{"compound": "BiLa4SbO4", "space_group": "Cmmm, orthorhombic", "method": "HISS", "cell volume V [Å³]": 464.0, "number of formula units Z": 2, "volume per atom [Å³]": 23.20}
{"compound": "NiAs2", "space_group": "Fm-3m", "method": "DFT (PBEsol)", "cell volume V [Å³]": 193.0, "number of atoms in the cell": 12, "volume per atom [Å³]": 16.08}
{"compound": "CdCo2Br6", "space_group": "C2/m", "method": "r²SCAN+U+rVV10", "cell volume V [Å³]": 529.0, "number of atoms in the cell": 18}
{"compound": "CuScS2", "space_group": "P3m1, trigonal", "method": "r²SCAN+D3(BJ)-ATM", "cell volume V [Å³]": 71.47, "number of atoms in the cell": 4, "volume per atom [Å³]": 17.87}
{"compound": "AlB2-type TiB2", "method": "DFT-LDA", "cell volume V [Å³]": 24.55, "number of formula units Z": 1, "volume per atom [Å³]": 8.183}
{"compound": "AlNa2BSe4", "space_group": "I-4, tetragonal", "method": "DFT (PBEsol)", "cell volume V (16 atoms) [Å³]": 362.0}
{"compound": "Ir2Ru2La2AsP3", "space_group": "C2, monoclinic", "method": "MACE-MPA-0 (machine-learned potential)", "cell volume V [Å³]": 360.4, "number of formula units Z": 2}
{"compound": "MgRb2At4", "space_group": "I4/mmm, tetragonal", "method": "r²SCAN+rVV10", "cell volume V [Å³]": 650.4, "number of formula units Z": 2, "volume per atom [Å³]": 46.46}
{"compound": "SrMg(CO3)2", "space_group": "R32", "method": "DFT (r2SCAN)", "cell volume V (hexagonal axes, Z = 3) [Å³]": 346.8}
{"compound": "PtY2Ge", "space_group": "Amm2, orthorhombic", "method": "DFT (r2SCAN)", "cell volume V [Å³]": 181.3, "number of formula units Z": 2, "volume per atom [Å³]": 22.66}
{"compound": "ZrBeSiAs", "space_group": "P4/nmm", "method": "DFT (r2SCAN)", "cell volume V (Z = 2) [Å³]": 125.4}
{"compound": "Mg2Sb2O7", "space_group": "C2/m", "method": "r²SCAN-L", "cell volume V [Å³]": 299.5, "number of atoms in the cell": 22, "volume per atom [Å³]": 13.61}
{"compound": "SnOSe", "space_group": "Cm, monoclinic", "method": "MACE-MPA-0 (machine-learned potential)", "cell volume V [Å³]": 501.3, "number of formula units Z": 8}
{"compound": "Ge2Sn4S3Se3", "space_group": "P2/m, monoclinic", "method": "DFT (PBEsol)", "cell volume V (Z = 1) [Å³]": 279.7}
{"compound": "ThSrF6", "space_group": "Fm-3m, cubic", "method": "DFT (r2SCAN)", "cell volume V (32 atoms) [Å³]": 807.4}
{"compound": "Pb3SiC2", "space_group": "P3m1, trigonal", "method": "rVV10", "cell volume V (Z = 1) [Å³]": 129.3, "volume per atom [Å³]": 21.54}
{"compound": "B2PAs", "space_group": "I-42d, tetragonal", "method": "GFN1-xTB (tight binding)", "cell volume V (16 atoms) [Å³]": 200.1, "volume per atom [Å³]": 12.51}
{"compound": "Fe2GeO5", "space_group": "Cmcm, orthorhombic", "method": "MACE-MPA-0 (machine-learned potential)", "cell volume V [Å³]": 372.1, "number of atoms in the cell": 32}
{"compound": "PbC3O8", "space_group": "Cmmm", "method": "DFT (PBE)", "cell volume V (24 atoms) [Å³]": 249.1}
{"compound": "AlCu2Mo", "space_group": "Cmmm, orthorhombic", "method": "HSEsol+SOC", "cell volume V (8 atoms) [Å³]": 102.7}
{"compound": "theta-Al2O3", "method": "WC", "cell volume V [Å³]": 189.1, "number of formula units Z": 4, "volume per atom [Å³]": 9.457}
{"compound": "PtPd5Ti2", "space_group": "Pbam, orthorhombic", "method": "DFT (r2SCAN)", "cell volume V (Z = 2) [Å³]": 236.8}
{"compound": "antifluorite Na2Te", "method": "HSEsol", "cell volume V (Z = 4) [Å³]": 378.4, "volume per atom [Å³]": 31.53}
{"compound": "RuB2", "space_group": "Pmmn, orthorhombic", "method": "DFT (r2SCAN)", "cell volume V [Å³]": 53.78, "number of formula units Z": 2, "volume per atom [Å³]": 8.964}